1. hexagonal CoMg4Y9 in P63/mmc: r2SCAN hyperbolic window width ΔE 0.00 eV, chroma in the L*a*b* color space 1, lightness index L* 79.4, CIE a* 0.00, CIELAB b* 1, minimum principal-axis plasma energy ħω_p,min 1.16 eV
2. La3ZrAs4 in Cmmm: r2SCAN+rVV10 ρλ figure of merit along the worst transport axis 28.9 ×10⁻¹⁶ Ω m²
3. tetragonal F4Hf in P42/m: r2SCAN Hf-projected ⟨ω_ph⟩ 179 cm-1, F-projected ⟨ω_ph⟩ 335 cm-1
4. PdCu2Au6 in C2/m: r2SCAN (remark: metallic, and in good metals electrons carry most of the heat) B/G ratio 5.43, v_l 3.47 km/s, sound velocity v_T (shear mode) 1.34 km/s, Debye sound velocity v_D 1.51 km/s, Debye temperature 179 K, minimum lattice thermal conductivity κ_min 0.54 W m-1 K-1